DFT results

PBEsol predicts that Ti2PtPdCu2Al2 [P-4m2] has a volume of the conventional unit cell of 112.6 Å³ and a number of formula units Z of 1. r2SCAN+SOC gives La2Ga2TeSe3 [Pm] a volume of the conventional unit cell of 208.6 Å³, a number of formula units Z of 1 and a volume per atom of 26.08 Å³. PBEsol predicts that KMgAs [P4/nmm] has a volume of the conventional unit cell of 157.9 Å³ and a number of atoms in the cell of 6. HSE06 gives Al7As4Sb3 [#146] a volume of the conventional unit cell (hexagonal axes) of 1071 Å³, a number of atoms in the cell of 42 and a volume per atom of 25.50 Å³. SevenNet-0 (machine-learned potential) gives Cd4STe3 [#156] a volume of the conventional unit cell (8 atoms) of 270.6 Å³ and a volume per atom of 33.83 Å³. r2SCAN+rVV10 gives LaSiTe3 [#148] a volume of the conventional unit cell (hexagonal axes) of 1079 Å³ and a number of atoms in the cell of 30. MACE-MPA-0 (machine-learned potential) gives YScAlN3 [#107] a volume of the conventional unit cell of 144.2 Å³ and a number of atoms in the cell of 12. HSE06 gives Mg2NiN2 [#69] a volume of the conventional unit cell of 229.4 Å³ and a number of atoms in the cell of 20. r2SCAN+D3(BJ) gives BiSb3As4Se4 [Cm] a volume of the conventional unit cell (Z = 2) of 643.7 Å³. r2SCAN+rVV10 predicts that Zr3Ti3W4Se6S14 [#143] has a volume of the conventional unit cell (30 atoms) of 644.1 Å³ and a volume per atom of 21.47 Å³. r²SCAN gives NaScZn4As4 [#10] a volume of the conventional unit cell of 195.0 Å³ and a number of atoms in the cell of 10. TM predicts that CoB (cobalt monoboride) [#62] has a volume of the conventional unit cell of 60.33 Å³ and a number of formula units Z of 4.